Zn7S3Te4 (space group Imm2)
functional: DFT-PBEsol
formation energy: -0.53 eV per atom

LiAsF6·H2O (space group Imma)
functional: GW (G0W0 from r2SCAN)
calculated band gap: 10.48 eV

Rb2MnCl6 (space group Fm-3m)
functional: hybrid DFT (HSE06)
electronic permittivity: 3.40
refractive index: 1.84
birefringence: 0.000
reflectance below the gap: 0.088
electronic polarisability: 24.6 Å³ per formula unit

MnCu2AgS4 (space group I-42m)
functional: DFT (r2SCAN)
bulk modulus: 72 GPa

(110)-oriented NaCl-type SrSe surface, outermost layer a half layer of SrSe, subsurface SrSe
functional: r2SCAN+rVV10
tensile surface stress averaged over directions: 0.4 N/m

B20 AlPt, +1.6% biaxial strain parallel to (111)
functional: DFT-PBEsol
density of states within about 0.2 eV of the Fermi level: 0.211 states/eV per atom
energy relative to the unstrained cell: 6.929 meV/atom
mean in-plane stress, positive in tension: 4.638 GPa

Cu2GeO3 (space group Imm2)
functional: DFT (r2SCAN)
remark: has imaginary modes; without LO-TO splitting
highest zone-center phonon frequency: 724 cm⁻¹

Nb(110) on KBr(001)
functional: r2SCAN+rVV10
remark: this method failed a lab check: a work of adhesion's change between two substrates
work of separation: 0.460 J/m²
work of adhesion (at most twice the metal's surface energy): 0.455 J/m²
contact angle: 145 degrees

Cu2TeSeS2 (space group Cmc2_1)
functional: DFT (r2SCAN)
energy above hull: 77 meV/atom
cohesive energy: 3.21 eV/atom
density: 4.98 g/cm³
formation energy with spin-orbit coupling: -0.120 eV/atom

La2Al2GeS8 (space group Cmc21)
functional: DFT (r2SCAN)
refractive indices for light polarised (along a): 2.447
refractive indices for light polarised (along b): 2.466
refractive indices for light polarised (along c): 2.393

LiGeSe2 (space group P-1), As on Se's site, site 2i at 0.29 0.78 0.4
functional: hybrid DFT (HSE06)
remark: further charges may be stable
transition level above valence band (0/-1): 0.84 eV
transition level below conduction band (0/-1): 1.22 eV

Co2Si3 (space group P-3m1)
functional: DFT (r2SCAN)
reflectance (450 nm): 43 %
reflectance (550 nm): 45 %
reflectance (633 nm): 44 %
reflectance (650 nm): 45 %

In3Zr7N2 (space group Cmmm), dilute Mo impurity
functional: DFT (r2SCAN)
heat of solution of Mo: 0.09 eV
heat of solution of Mo at saturation: 0.18 eV
change of volume by one atom of Mo: -1.8 Å³

Ti3VZn2 (space group Cmmm)
functional: DFT (r2SCAN)
mean Bader basin volume (Ti): 12.5 Å³
mean Bader basin volume (V): 17.5 Å³
mean Bader basin volume (Zn): 19.2 Å³

NbLaO4 (space group P2/c)
functional: DFT (r2SCAN)
electron density of states mass: 3.2 m_e
effective density of conduction states at 300 K: 1.4e+20 per cm³
distance to the next conduction band: 0.05 eV
hole mass: 2.3 m_e
hole density of states mass: 2.3 m_e
effective density of valence states at 300 K: 8.8e+19 per cm³

bonattite (CuSO4·3H2O)
functional: r2SCAN+rVV10
nearest neighbours (H–O): 0.98 Å
nearest neighbours (S–O): 1.47 Å
nearest neighbours (Cu–O): 1.94 Å